Simulation summary

gamma-LiFeO2 | harmonic phonons (r²SCAN+U, with PBE+U's Born charges) | r²SCAN+U mean phonon frequency ⟨ω⟩: 362 cm-1 | highest r2SCAN+U phonon frequency: 649 cm-1 | vibrational zero-point energy at the r2SCAN+U level: 67.3 meV/atom | phonon heat capacity at 298 K in the harmonic approximation (r2SCAN+U): 76.4 J/(mol K) [experiment: LiFeO2 (phase not stated): heat capacity = 82.8 J/(mol K) (298 K)]
Li2Ni2TiO5 in C2 | harmonic phonons (r²SCAN+U, with PBEsol+U's Born charges) | r²SCAN+U mean phonon frequency ⟨ω⟩: 364 cm-1 | highest r2SCAN+U phonon frequency: 774 cm-1 | vibrational zero-point energy at the r2SCAN+U level: 67.7 meV/atom | phonon heat capacity at 298 K in the harmonic approximation (r2SCAN+U): 191 J/(mol K)